Calculated properties

According to DFT-r2SCAN, Ni9Al2Sn (space group P4/mmm) has an unscreened Drude ħω_p of 3.20 eV, a minimum principal-axis bare plasma energy ħω_p,min of 2.90 eV, a lowest volume plasmon energy Ep of 18.20 eV, a plasmonic FOM (−Re ε/Im ε) at 633 nm of 0.52, a solar absorptivity of the opaque material of 34 % and a daylight transmittance of a 10 nm film of 21 %. According to DFT-r2SCAN, Hf4ZnGeC2 (space group P-6m2) has an unscreened Drude ħω_p of 3.74 eV, a minimum principal-axis bare plasma energy ħω_p,min of 1.33 eV, a lowest volume plasmon energy Ep of 18.27 eV, a solar absorptivity of the opaque material of 44 %, a daylight transmittance of a 10 nm film of 29 % and a bandwidth of hyperbolic dispersion of 0.00 eV. At the DFT-r2SCAN level, Pd6Sn2Sb (space group P-62m) shows an unscreened Drude ħω_p of 4.48 eV, a minimum principal-axis bare plasma energy ħω_p,min of 4.41 eV, a lowest volume plasmon energy Ep of 17.58 eV, a plasmonic FOM (−Re ε/Im ε) at 633 nm of 0.25, a solar absorptivity of the opaque material of 39 % and a daylight transmittance of a 10 nm film of 25 %. According to DFT-r2SCAN, Ti5N3H2 (space group R-3m) has an unscreened Drude ħω_p of 2.88 eV, a minimum principal-axis bare plasma energy ħω_p,min of 2.73 eV, a lowest volume plasmon energy Ep of 4.45 eV, a width of the transparent window on the high-energy side of the plasmon of 0.00 eV, a plasmonic FOM (−Re ε/Im ε) at 633 nm of 0.14 and a solar absorptivity of the opaque material of 39 %.